First-principles data

| Compound | Symmetry | Method | Result |
|---|---|---|---|
| Ca2Pd6Zn9 | P6/mmm, no. 191 | r²SCAN | closest Pd–Zn contact distance 2.53 Å; closest Ca–Pd contact distance 3.10 Å |
| FeIO6Ra | P312, no. 149 | r²SCAN | closest I–O contact distance 1.89 Å; closest Fe–O contact distance 2.03 Å; closest Ra–O contact distance 2.77 Å |
| Cr2S2Se2Zn | F-43m, no. 216 | r²SCAN | closest Zn–S contact distance 2.38 Å; closest Zn–Se contact distance 2.39 Å; closest Cr–S contact distance 2.42 Å |
| Pt2Cu9Au | P4/mmm | r²SCAN | closest Cu–Cu contact distance 2.60 Å; closest Pt–Cu contact distance 2.60 Å; closest Cu–Au contact distance 2.62 Å |